AgO₃Se [P2₁/m] | HSE06+D3(BJ) | calculated E$_{g}$ 0.00 eV
La5Al2Ge2 [Cmce] | r2SCAN meta-GGA | Re(ε) at 633 nm 2.0 | imaginary relative permittivity (2nk) at 633 nm 17
NbVO$_{5}$ [#129] | r2SCAN shifted to the HSE06 gap | direct absorption edge (α = 1 μm⁻¹) 3.94 eV | calculated E$_{onset}$ − E$_{g}$ 0.86 eV | direct absorption edge (α = 10 μm⁻¹) 4.53 eV | α at 589 nm (direct transitions only) 0.00 per μm | η$_{max}$ of an ideal 0.5 μm thick solar cell (direct transitions only) 1.2 %
Ca$_{6}$NiSb$_{2}$ [#189] | r2SCAN meta-GGA | volume per atom 29.6 Å³/atom
Ca2Mg(PO4)2·2H2O [P-1], N on O's site, site 2i at 0.07 0.95 0.28, in the growth that favours it most | r2SCAN with HSE06 band edges | defect formation energy ΔH$_{D}$,q (q = +1, E$_{F}$ = E$_{V}$) 2.18 eV | defect formation energy ΔH$_{D}$,q (q = 0, E$_{F}$ = E$_{V}$) 3.82 eV | defect formation energy ΔH$_{D}$,q (q = -1, E$_{F}$ = E$_{V}$) 6.88 eV
AgW(PO$_{4}$)$_{2}$ [#12] | r2SCAN+U | slope of E$_{g}$ versus pressure -128 meV/GPa | calculated V(dE_g/dV) 2.27 eV | calculated dE_g^dir/d ln V 2.09 eV | normalized volume derivative of the magnetic moment, (V/M)(dM/dV) -0.03 | bulk modulus of elasticity 17.8 GPa
KNbO3 [P4mm], -4.5% uniaxial strain along [001], other dimensions held | HSE06 hybrid DFT (remark: doubtful: two programs disagree under PBEsol) | frequency of the lowest Γ-point optical mode (negative values denote imaginary frequencies) -213.9 cm-1
rhombohedral LaAlO$_{3}$ [#167], nitrogen substitutional on oxygen paired with a lanthanum vacancy defect (N$_{O}$–Vac$_{La}$) | PBE0 | complex binding energy (positive means attraction) for (N$_{O}$–Vac$_{La}$)[3+] formed from N$_{O}$[3+] + Vac$_{La}$[0] 4.14 eV | complex binding energy (positive means attraction) for (N$_{O}$–Vac$_{La}$)[2+] formed from N$_{O}$[3+] + Vac$_{La}$[-] 4.40 eV | complex binding energy (positive means attraction) for (N$_{O}$–Vac$_{La}$)[+] formed from N$_{O}$[3+] + Vac$_{La}$[2-] 3.64 eV | complex binding energy (positive means attraction) for (N$_{O}$–Vac$_{La}$)[3-] formed from N$_{O}$[0] + Vac$_{La}$[3-] 0.27 eV | complex binding energy (positive means attraction) for (N$_{O}$–Vac$_{La}$)[4-] formed from N$_{O}$[-] + Vac$_{La}$[3-] -0.51 eV
ThSi2-type YSi$_{2}$ [#141], +1.5% [100] uniaxial strain | PET-OMat-S (machine-learned potential) | frequency of the lowest Γ-point optical mode (negative values denote imaginary frequencies) 92.50 cm-1
SrMn$_{2}$S$_{4}$ [#43], evaluated at temperature T = 300 K | r2SCAN meta-GGA | lattice thermal conductivity κ$_{L}$ of an individual 100 nm crystallite along the a axis 2.1 W/(m·K) | lattice thermal conductivity κ$_{L}$ of an individual 100 nm crystallite along the b axis 1.3 W/(m·K) | intragranular κ$_{lat}$ along the c axis (grain size 100 nm) 1.6 W/(m·K)
Sr$_{2}$RhF$_{8}$ [#12], (110) facet, F termination above Sr, from the bulk band edges | r2SCAN meta-GGA | VBM depth below vacuum 6.43 eV
Ca2CoScO6 [P21/c] | r2SCAN+U | Θ$_{CW}$ -1.6 K
FeSnF$_{6}$ [#12] | r2SCAN+U | effective mass of holes in the b direction 26 mₑ | effective hole mass along the ab-plane normal 27 mₑ
Na$_{2}$Ca$_{2}$IrO$_{6}$ [#12] | r2SCAN shifted to the HSE06 gap | principal refractive index at 589 nm (axis nearly normal to the ab plane) 2.18 | RI at 589 nm (vibration direction 3° from a) 2.30 | RI at 589 nm (along b) 2.44
a-ZrO$_{2}$ with a crystalline HfNbN$_{2}$ overlayer, with 7 O/nm² at the interface | r2SCAN with HSE06 band edges (remark: a learned potential made the glass; doubtful) | p-type Schottky barrier 3.317 eV
W3Te4 [P63/m], -1.5% uniaxial strain along [1-100] | DFT (PBEsol) (remark: without LO-TO splitting) | maximum zone-center phonon frequency (no LO-TO splitting) 208 cm-1